Calculated properties

At the GGA-PBEsol level, ordered Mg₀.₇₅Hg₀.₂₅O [P4/mmm] shows a lowest optical phonon at the zone centre (negative if imaginary) of -117.9 cm⁻¹. According to r²SCAN shifted to the HSE06 gap, BiEu₂O₆V [Cmc2₁] has a computed onset above band gap of 0.07 eV, an onset of direct absorption at 10 per μm of 1.09 eV, a direct absorption at 589 nm of 5.0 per μm and an efficiency of an ideal solar cell 0.5 μm thick by direct absorption of 29.0 %.